r2SCAN gives Mn1 Rh5 Ti4 [P4/mmm] a Mn local moment of 4.07 μ_B.
r2SCAN gives Ge1 Mn2 V1 [Fm-3m] a Mn local moment of 3.48 μ_B and a V local moment of -1.89 μ_B.
r2SCAN+rVV10 predicts that KNp2Se6 [Immm] has a Np local moment of 3.43 μ_B.
r2SCAN gives lacunar spinel AlMo4S8 [F-43m] a Mo local moment of 0.17 μ_B.
r2SCAN gives Cu1 Hf1 In1 Mg1 [P4mm] a Hf local moment of 0.13 μ_B.
r2SCAN gives MoFe4Rh [F-43m] a Mo local moment of -1.15 μ_B, a Fe local moment of 2.58 μ_B and a Rh local moment of 0.50 μ_B.
r2SCAN+U predicts that NiRhF6 [R-3] has a Ni local moment of 1.76 μ_B, a Rh local moment of 0.60 μ_B and a F local moment of 0.07 μ_B.
r2SCAN predicts that Fe2 Pd5 Pt1 [Pbam] has a Fe local moment of 3.56 μ_B and a Pt local moment of 0.45 μ_B.